Computed values

CaZrO3 in Cmcm, electrons; HSE06 + SOC; Seebeck coefficient at 300 K (doping 1e+18 per cm³) -464 μV/K; Seebeck coefficient at 300 K (doping 1e+19 per cm³) -269 μV/K; Seebeck coefficient at 300 K (doping 1e+20 per cm³) -103 μV/K; Seebeck coefficient at 300 K (doping 1e+21 per cm³) -35 μV/K
CuAu-ordered Ga₂AsP, holes; HSE06 + SOC; Seebeck coefficient at 300 K (doping 1e+18 per cm³) 446 μV/K; Seebeck coefficient at 300 K (doping 1e+19 per cm³) 259 μV/K; Seebeck coefficient at 300 K (doping 1e+20 per cm³) 111 μV/K; Seebeck coefficient at 300 K (doping 1e+21 per cm³) 39 μV/K
NaAlSi₂O₆ jadeite, free carriers (electrons); HSE06 + SOC; Seebeck coefficient at 300 K (doping 1e+18 per cm³) -386 μV/K; Seebeck coefficient at 300 K (doping 1e+19 per cm³) -197 μV/K; Seebeck coefficient at 300 K (doping 1e+20 per cm³) -60 μV/K
K₅AuP₂ in P6₃/mmc, holes; r²SCAN + SOC (remark: The undoped crystal's own electrons and holes change the coefficient by 10 μV/K or more up to 10¹⁸ per cm³ at 600 K and up to 10¹⁹ at 900 K, and the second set's often at heavier doping and lower temperature too. Those values, of which some even have their sign reversed, hang on the gap, and on giving electrons and holes the same relaxation time. r2SCAN usually makes a gap too narrow. HSE06 gives these bands a gap of 1.23 eV); Seebeck coefficient at 300 K (doping 1e+18 per cm³) 752 μV/K; Seebeck coefficient at 300 K (doping 1e+19 per cm³) 554 μV/K; Seebeck coefficient at 300 K (doping 1e+20 per cm³) 355 μV/K; Seebeck coefficient at 300 K (doping 1e+21 per cm³) 156 μV/K
Na₃BiO₄ in P2/c, holes; r²SCAN + SOC (remark: The holes are so heavy that they may hop rather than move in bands, which the calculation assumes); Seebeck coefficient at 300 K (doping 1e+18 per cm³) 766 μV/K; Seebeck coefficient at 300 K (doping 1e+19 per cm³) 567 μV/K; Seebeck coefficient at 300 K (doping 1e+20 per cm³) 370 μV/K; Seebeck coefficient at 300 K (doping 1e+21 per cm³) 180 μV/K
La5O2NS4 in C2/m, holes; r²SCAN + SOC; Seebeck coefficient at 300 K (doping 1e+18 per cm³) 620 μV/K; Seebeck coefficient at 300 K (doping 1e+19 per cm³) 421 μV/K; Seebeck coefficient at 300 K (doping 1e+20 per cm³) 219 μV/K; Seebeck coefficient at 300 K (doping 1e+21 per cm³) 8 μV/K
La₃(TeO₆)(BO₃) in P6₃, free carriers (electrons); r²SCAN + SOC; Seebeck coefficient at 300 K (doping 1e+18 per cm³) -519 μV/K; Seebeck coefficient at 300 K (doping 1e+19 per cm³) -323 μV/K; Seebeck coefficient at 300 K (doping 1e+20 per cm³) -146 μV/K; Seebeck coefficient at 300 K (doping 1e+21 per cm³) -50 μV/K
TeOF2 in P21, electrons; r²SCAN + SOC; Seebeck coefficient at 300 K (doping 1e+18 per cm³) -604 μV/K; Seebeck coefficient at 300 K (doping 1e+19 per cm³) -406 μV/K; Seebeck coefficient at 300 K (doping 1e+20 per cm³) -214 μV/K; Seebeck coefficient at 300 K (doping 1e+21 per cm³) -69 μV/K
BaSrTi₂O₆ in I4mm, free carriers (electrons); HSE06 + SOC; Seebeck coefficient at 300 K (doping 1e+18 per cm³) -509 μV/K; Seebeck coefficient at 300 K (doping 1e+19 per cm³) -314 μV/K; Seebeck coefficient at 300 K (doping 1e+20 per cm³) -140 μV/K; Seebeck coefficient at 300 K (doping 1e+21 per cm³) -35 μV/K
La₃Ga₄Cl in I4/mcm, free carriers (electrons); HSE06 + SOC; Seebeck coefficient at 300 K (doping 1e+18 per cm³) -4 μV/K; Seebeck coefficient at 300 K (doping 1e+19 per cm³) -4 μV/K; Seebeck coefficient at 300 K (doping 1e+20 per cm³) -4 μV/K; Seebeck coefficient at 300 K (doping 1e+21 per cm³) 0 μV/K
Ba₅Bi₂OSe in P4/mmm, free carriers (electrons); HSE06 + SOC; Seebeck coefficient at 300 K (doping 1e+18 per cm³) -326 μV/K; Seebeck coefficient at 300 K (doping 1e+19 per cm³) -148 μV/K; Seebeck coefficient at 300 K (doping 1e+20 per cm³) -43 μV/K
Sr₂SnBiP in P2₁/m, holes; HSE06 + SOC; Seebeck coefficient at 300 K (doping 1e+18 per cm³) 417 μV/K; Seebeck coefficient at 300 K (doping 1e+19 per cm³) 230 μV/K; Seebeck coefficient at 300 K (doping 1e+20 per cm³) 108 μV/K; Seebeck coefficient at 300 K (doping 1e+21 per cm³) 28 μV/K
Sr₃Al₂Ge₄ in C2/m, holes; HSE06 + SOC; Seebeck coefficient at 300 K (doping 1e+18 per cm³) 6 μV/K; Seebeck coefficient at 300 K (doping 1e+19 per cm³) 38 μV/K; Seebeck coefficient at 300 K (doping 1e+20 per cm³) 56 μV/K; Seebeck coefficient at 300 K (doping 1e+21 per cm³) 28 μV/K
galena (PbS), holes; r²SCAN + SOC (remark: The undoped crystal's own electrons and holes change the coefficient by 10 μV/K or more up to 10¹⁸ per cm³ at 300 K, up to 10¹⁹ at 600 K and up to 10¹⁹ at 900 K, and the second set's often at heavier doping and lower temperature too. Those values hang on the gap, and on giving electrons and holes the same relaxation time. r2SCAN usually makes a gap too narrow. HSE06 gives these bands a gap of 0.29 eV); Seebeck coefficient at 300 K (doping 1e+18 per cm³) 266 μV/K; Seebeck coefficient at 300 K (doping 1e+19 per cm³) 131 μV/K; Seebeck coefficient at 300 K (doping 1e+20 per cm³) 55 μV/K
Sr(BF₄)₂ in P3̄m1, free carriers (electrons); r²SCAN + SOC; Seebeck coefficient at 300 K (doping 1e+18 per cm³) -451 μV/K; Seebeck coefficient at 300 K (doping 1e+19 per cm³) -257 μV/K; Seebeck coefficient at 300 K (doping 1e+20 per cm³) -96 μV/K; Seebeck coefficient at 300 K (doping 1e+21 per cm³) -24 μV/K
TiPdSi in Pnma, free carriers (electrons); HSE06 + SOC; Seebeck coefficient at 300 K (doping 1e+18 per cm³) 30 μV/K; Seebeck coefficient at 300 K (doping 1e+19 per cm³) 28 μV/K; Seebeck coefficient at 300 K (doping 1e+20 per cm³) 14 μV/K; Seebeck coefficient at 300 K (doping 1e+21 per cm³) -28 μV/K